Simulation summary

According to DFT-r2SCAN, Pt3Au2Cu (P-3m1) (uniaxial strain ε = -0.5% along [1-100]) has a lowest zone-centre optic mode frequency (negative when imaginary) of 26.75 cm⁻¹. According to DFT-r2SCAN, SrPd4Bi2 (P42/mnm) has an atomic volume of 21.4 Å³/atom. According to r²SCAN+rVV10, Na7In3Se8 (P-1) has a ΔE_f of -1.10 eV/atom. At the HISS level, the ScAgGa (100) surface (Immm) (slab thickness = 6.7 Å) shows a WF of 4.26 eV. According to DFT-HSE06, Gd2Zn(SO4)2(TeO3)2 (P-1) has a calculated direct band gap of 5.93 eV and a calculated energy gap including spin-orbit interaction of 5.64 eV. At the DFT-HSE06 level, neutral Tl_{Na} in Fr2NaTlCl6 (Fm-3m) (40-site supercell) shows a calculated widest gap in the density of states around E_F of 2.215 eV and a calculated occupied-unoccupied gap of 2.200 eV. At the HISS level, Hf7ZrAl4 (Cm) shows an atomic volume of 20.5 Å³/atom. At the DFT-r2SCAN level, LaRh2Zn4 (P42/mnm) shows an electric field gradient (EFG) V_zz at lanthanum nuclei of -9.12 ×10²¹ V/m², a quadrupole asymmetry parameter for lanthanum of 0.68, a size of the La NMR quadrupolar coupling C_Q of 45.5 MHz, a frequency of the uppermost La NQR line of 9.26 MHz, an electric field gradient (EFG) V_zz at rhodium nuclei of -9.97 ×10²¹ V/m² and a quadrupole asymmetry parameter for rhodium of 0.92. According to DFT-r2SCAN, La3YGa4 (P4/mmm) has a La 5d partial density of states at the Fermi level per eV per La atom of 0.51, a La 4f partial density of states at the Fermi level per eV per La atom of 0.072, an Y 4d partial density of states at the Fermi level per eV per Y atom of 0.38, a Ga 4s partial density of states at the Fermi level per eV per Ga atom of 0.039 and a Ga 4p partial density of states at the Fermi level per eV per Ga atom of 0.23. At the DFT-r2SCAN level, NaYbS2 (R-3m) shows a DOS at the Fermi level of 0.47 per eV per atom. According to r²SCAN+rVV10, Ba2As (I4/mmm) has a bulk modulus (K) of 27.3 GPa. According to DFT-r2SCAN, CaBiO2Br (P21/m) has an electron effective mass along b of 0.57 mₑ, an electron effective mass at 4° from [10−1] of 0.86 mₑ and an electron effective mass at 5° from [101] of 8.1 mₑ. At the r²SCAN+rVV10 level, Rb3LaAc2S6 (C2/m) shows an energy above the convex hull of 3 meV atom⁻¹, a cohesive energy (E_coh) of 4.92 eV/atom, a ρ of 4.54 g/cm3 and an E_form (SOC) of -2.182 eV/atom. According to r²SCAN+rVV10, CsAgNpS3 (Cmcm) has a high-frequency edge of the phonon DOS of 300 cm⁻¹, a phonon band centre of 157 cm⁻¹, a Debye temperature from the mean phonon frequency of 300 K, a largest phonon band gap of 64 cm⁻¹, a zero-point vibrational energy (ZPVE) of 29.1 meV atom⁻¹ and a specific isochoric heat capacity c_v at T = 298 K of 0.245 J g⁻¹ K⁻¹. At the DFT-r2SCAN level, Pt on InAlP2(001) shows an interfacial energy σ of -1.53 J/m². At the HSE06+D3(BJ) level, SnS2 (R-3m) (under 2 GPa) shows a calculated energy gap of 2.07 eV. Measurements on SnS2 (CdI2 type, P-3m1) at ambient pressure find a band gap of 2.21 eV (indirect, optical absorption). At the DFT-r2SCAN level, LaGa3O6 (P21/c) shows a calculated direct band gap of 3.92 eV. According to r²SCAN+rVV10, Rb2KCu3P2 (R-3m) has a ΔE_f of -0.36 eV/atom. According to r²SCAN+SOC, Pt3Al (Pm-3m) (-0.75% uniaxial strain along [111]) has a near-Fermi-level density of states (DOS, window half-width ≈ 0.2 eV) of 0.612 states/eV per atom, a mean Fermi velocity ⟨v_F⟩ of 3.643 10⁵ m/s, an energy relative to the unstrained structure of 0.815 meV atom⁻¹ and an axial stress under uniaxial loading (tensile positive) of -2.402 GPa. At the DFT-r2SCAN level, Sr2Ir4SnAs3 (P-4m2) shows a Sr 4d partial density of states at the Fermi level per eV per Sr atom of 0.25, an Ir 5d partial density of states at the Fermi level per eV per Ir atom of 0.39, a Sn 5s partial density of states at the Fermi level per eV per Sn atom of 0.051, a Sn 5p partial density of states at the Fermi level per eV per Sn atom of 0.31, an As 4s partial density of states at the Fermi level per eV per As atom of 0.054 and an As 4p partial density of states at the Fermi level per eV per As atom of 0.20. According to r²SCAN+rVV10, Cu2CdGeTe3S (Cm) has an atomic volume of 25.8 Å³/atom. At the DFT-HSE06 level, ZrTi3O8 (P2/c) shows an ε_s of 47.9. According to DFT-r2SCAN, the Ti3TaO (111) surface (Pm-3m) has a surface formation energy of 2.44 J/m². At the r²SCAN+rVV10 with dielectric-dependent hybrid r²SCAN band edges level, a film of CuGaTe2(110) on CuInSe2(110) shows a valence band offset (film relative to the substrate) of 0.57 eV. According to DFT-r2SCAN, Tc2O2F3 (C2/c) has an atomic volume of 11.6 Å³/atom. According to r²SCAN+rVV10 with HSE06 band edges, R-3m Bi4Se3(0001) on I-43m Li3NbO4(110) (remark: this method failed a lab check: a barrier's change between two metals on one substrate) has an n-type Schottky barrier height of 2.13 eV and a p-type Schottky barrier height of 3.35 eV. At the r²SCAN+U+rVV10 level, PbFeBrCl4 (P-1) shows an energy above the convex hull of 73 meV atom⁻¹, a ρ of 3.86 g/cm3 and an E_form (SOC) of -1.020 eV/atom. At the HSE06 with spin–orbit coupling level, electron transport in defect chalcopyrite HgGa2Se4 (I-4) shows a S at carrier concentration 1e+18 cm⁻³ and T = 300 K of -255 μV/K, a S at carrier concentration 1e+19 cm⁻³ and T = 300 K of -95 μV/K and a S at carrier concentration 1e+20 cm⁻³ and T = 300 K of -26 μV/K. According to DFT-r2SCAN, K2LiMnP2 (Ibam) has a Mn 3d partial density of states at the Fermi level per eV per Mn atom of 0.31 and a P 3p partial density of states at the Fermi level per eV per P atom of 0.47. According to DFT-r2SCAN, Sr2Y2CP2 (Cm) has an atomic volume of 28.3 Å³/atom. According to HSE06 with spin–orbit coupling, electron transport in Bi3O5 (P-1) has a maximum power factor per unit relaxation time (PF/τ) at 300 K of 17 ×10¹⁰ W/(m K² s), a maximum power factor per unit relaxation time (PF/τ) at 600 K of 33 ×10¹⁰ W/(m K² s) and a maximum power factor per unit relaxation time (PF/τ) at 900 K of 40 ×10¹⁰ W/(m K² s). According to r²SCAN+rVV10, CaO(100) on a Sc2O3(100) substrate has a work of separation of 1.36 J/m², a closest atomic contact across the interface of 1.98 angstrom and a dipole-induced potential shift at the interface of -0.12 eV.